HSE06+BSE gives w-BN (+0.5% (112̄0) biaxial strain) a binding energy E_b of the lowest-energy direct exciton of 0.568 eV, an energy of the lowest optically active exciton of 9.413 eV and an index of refraction n at a wavelength of 589 nm accounting for electron-hole attraction of 2.196. Measurements on unstrained BN (hexagonal, P63/mmc) find an exciton binding energy of 150 meV (approximate). Measurements on unstrained BN (zincblende, F-43m) find a refractive index of 2.117 (nominally at 540-590 nm).

HSE06+BSE predicts that LaFCl₂ in R3m (+0.5% strain applied along the [11̄00] axis) (remark: doubtful) has a binding energy E_b of the lowest-energy direct exciton of 1.412 eV, an energy of the lowest optically active exciton of 4.722 eV and an index of refraction n at a wavelength of 589 nm accounting for electron-hole attraction of 1.879.

G0W0+BSE predicts that TlVF8 in Amm2 has a binding energy E_b of the lowest-energy direct exciton of 2.435 eV, an energy of the lowest optically active exciton of 3.642 eV and a threshold energy for strong absorption (10 per micrometer) of 3.549 eV.

HSE06+BSE gives cubic perovskite MgCsF₃ (initial space group I4/mcm) a binding energy E_b of the lowest-energy direct exciton of 1.145 eV, an energy of the lowest optically active exciton of 7.865 eV and an index of refraction n at a wavelength of 589 nm accounting for electron-hole attraction of 1.617.

HSE06+BSE gives BiNaF₄ in P4/mmm a binding energy E_b of the lowest-energy direct exciton of 1.106 eV, an energy of the lowest optically active exciton of 5.153 eV and an index of refraction n at a wavelength of 589 nm accounting for electron-hole attraction of 1.842.

HSE06+BSE gives C₃H₇PO₂ in P1̄ (pressure: 3 GPa) a binding energy E_b of the lowest-energy direct exciton of 2.354 eV, an energy of the lowest optically active exciton of 2.955 eV and an index of refraction n at a wavelength of 589 nm accounting for electron-hole attraction of 1.880.

HSE06+BSE predicts that K2CaCl4 in C2/m (+2% biaxial strain in the (010) plane, other dimensions held) has a binding energy E_b of the lowest-energy direct exciton of 1.036 eV, an energy of the lowest optically active exciton of 5.329 eV and an index of refraction n at a wavelength of 589 nm accounting for electron-hole attraction of 1.740.

G0W0+BSE predicts that BaCN₂ in R3̄m has a binding energy E_b of the lowest-energy direct exciton of 1.454 eV, an energy of the lowest optically active exciton of 4.953 eV and an index of refraction n at a wavelength of 589 nm accounting for electron-hole attraction of 1.831.

G0W0+BSE predicts that In₂HfF₈ in C2/m has a binding energy E_b of the lowest-energy direct exciton of 1.121 eV, an energy of the lowest optically active exciton of 5.202 eV and an index of refraction n at a wavelength of 589 nm accounting for electron-hole attraction of 1.620.

HSE06+BSE predicts that Ba2LaNbO6 in I4/m (+1.6% uniaxial strain along [100], other dimensions held) (remark: doubtful) has a binding energy E_b of the lowest-energy direct exciton of 0.620 eV and an index of refraction n at a wavelength of 589 nm accounting for electron-hole attraction of 2.233.

HSE06+BSE gives CH₃F₂NOS in P1̄ (pressure: 2 GPa) a binding energy E_b of the lowest-energy direct exciton of 2.815 eV, an energy of the lowest optically active exciton of 4.718 eV and an index of refraction n at a wavelength of 589 nm accounting for electron-hole attraction of 1.662.

HSE06+BSE predicts that wolframite-type ScTaO4 in P2/c (+1% uniaxial strain along [100]) has a binding energy E_b of the lowest-energy direct exciton of 0.674 eV, an energy of the lowest optically active exciton of 5.264 eV and an index of refraction n at a wavelength of 589 nm accounting for electron-hole attraction of 2.267.

HSE06+BSE gives YRbSe₂ in R3̄m a binding energy E_b of the lowest-energy direct exciton of 0.454 eV, an energy of the lowest optically active exciton of 3.174 eV and an index of refraction n at a wavelength of 589 nm accounting for electron-hole attraction of 2.600.

HSE06+BSE gives Na2Ag2Cl3Br in P4/mmm a binding energy E_b of the lowest-energy direct exciton of 0.911 eV and an index of refraction n at a wavelength of 589 nm accounting for electron-hole attraction of 2.012.

G0W0+BSE predicts that K2SrSiO4 in I-42m has a binding energy E_b of the lowest-energy direct exciton of 0.846 eV and an index of refraction n at a wavelength of 589 nm accounting for electron-hole attraction of 1.725.

HSE06+BSE predicts that RaSnCl5F in Cm has a binding energy E_b of the lowest-energy direct exciton of 1.272 eV, an energy of the lowest optically active exciton of 3.193 eV and an index of refraction n at a wavelength of 589 nm accounting for electron-hole attraction of 1.891.